Calculated properties

- Fe4AlGaB4 [C2/m]: DFT (LDA) (remark: doubtful: it includes the strain energy of another functional's geometry) energy of mixing ΔE$_{mix}$ (reference states: Fe$_2$AlB$_2$ and Fe$_2$GaB$_2$, both in space group Cmmm) -2.339 meV per atom